Simulation summary

Within PET-OMAD-S (machine-learned potential), tetragonal ordered Ta₀.₇₅Nb₀.₂₅C [No. 123] is found to have an entropy at 298.15 K of 45.60 J/(mol K).
rhombohedral AlCu [No. 166] was studied in DFT-PBEsol, where its entropy at 298.15 K equals 60.34 J/(mol K).
w-boron nitride (BN) was studied in DFT-PBE, where its entropy at 298.15 K equals 6.952 J/(mol K). When BN (phase not stated) is measured, the standard entropy is 14.81 J/(mol K) (298.15 K).
Within DFT-PBEsol, Li3Ga2 [R-3m] is found to have an entropy at 298.15 K of 134.85 J/(mol K).